C₃Ta₂V₄ (#156) | SevenNet-0 (machine-learned potential) | volume of the unit cell 110.8 Å³ | number of atoms in the cell 9
Al₂GeSb₄Zn (#121) | r²SCAN+rVV10 | unit-cell volume (Z = 2) 458.6 Å³
Ge₂MgYZn (#156) | HSE06 | cell volume V 108.5 Å³ | number of atoms in the cell 5
MoRe₂Ti (#225) | revPBE | volume of the unit cell (Z = 4) 246.1 Å³
O₆Ra₂SbTl (#225) | r2SCAN | unit cell volume (40 atoms) 618.0 Å³ | volume per atom 15.45 Å³
CsCaI3 (P63/mmc) | r²SCAN+rVV10 | unit cell volume (Z = 2) 448.6 Å³ | volume per atom 44.86 Å³
cadmoselite (CdSe) | HSEsol | unit cell volume 111.9 Å³ | number of atoms in the cell 4
Co₆GaLu₃Ni₂ (#194) | PBE | cell volume V (Z = 2) 342.5 Å³
Rb₂Se₄Sn₂Sr (#12) | PET-OMat-S (machine-learned potential) | conventional cell volume 624.0 Å³ | number of atoms in the cell 18
As₂CrFe (#26) | PBE (remark: doubtful) | cell volume V 119.0 Å³ | number of atoms in the cell 8
BaO₄Pb₂Sr (#123) | SevenNet-l3i5 (machine-learned potential) | unit cell volume (8 atoms) 152.8 Å³
Al₂Ba₃GeSi (#15) | MACE-MPA-0 (machine-learned potential) | unit cell volume 885.6 Å³ | number of atoms in the cell 28
LuCN (C2/m) | r2SCAN | conventional cell volume 157.2 Å³ | number of atoms in the cell 12 | volume per atom 13.10 Å³
K2PtCr9S16 (P-1) | r2SCAN | cell volume (Z = 1) 525.6 Å³
BiSb₃Te₆ (#166) | optB86b-vdW | unit cell volume (hexagonal axes) 1987 Å³ | number of atoms in the cell 60
Ca₄CdLi₂Zn (#166) | PET-MAD-S 1.6 (machine-learned potential) | unit cell volume (hexagonal axes) 662.8 Å³ | number of formula units Z 3
Ag₂CdSnTe₄ (#121) | HSE06 | cell volume 545.7 Å³ | number of atoms in the cell 16
MgN₂Sn (#33) | r²SCANh | volume of the unit cell (16 atoms) 220.8 Å³
CoTi₄Zn₃ (#123) | HSE12 | volume of the unit cell (Z = 1) 116.6 Å³
AlMn₆Sn₅Zr (#187) | r2SCAN | volume of the conventional unit cell (Z = 1) 235.4 Å³
O₃Ru₂ (#15) | MACE-MPA-0 (machine-learned potential) | unit cell volume 212.8 Å³ | number of formula units Z 4
GaNiRhZr (#216) | r²SCAN+rVV10 | volume of the unit cell (Z = 4) 236.0 Å³ | volume per atom 14.75 Å³
AgAl₃Cu (#160) | MACE-MPA-0 (machine-learned potential) | unit-cell volume (hexagonal axes) 236.0 Å³ | number of atoms in the cell 15
Ba2VSi2O8 (P4bm) | r²SCAN+U | unit-cell volume (Z = 2) 378.3 Å³
O₃V₂ (#73) | r²SCAN+U | conventional cell volume (80 atoms) 832.8 Å³
GaLiSSe (#24) | PBEsol | cell volume V 340.0 Å³ | number of formula units Z 4
O₄Sn₃ (#12) | r²SCAN+rVV10 | unit-cell volume 226.1 Å³ | number of atoms in the cell 14
MnRh2Sb (I4/mmm) | optB88-vdW | volume of the unit cell (Z = 2) 126.6 Å³
CHfIn₂ (#194) | BEEF-vdW | cell volume (Z = 2) 151.7 Å³
Ge₂LiN₃ (#36) | r²SCAN+rVV10 | unit-cell volume (Z = 4) 263.5 Å³
orthorhombic Se₂Si | r²SCAN+rVV10 | unit cell volume (12 atoms) 335.8 Å³ | volume per atom 27.98 Å³
WN (P63/mmc) | PET-OMat-S (machine-learned potential) | unit-cell volume 82.40 Å³ | number of formula units Z 4 | volume per atom 10.30 Å³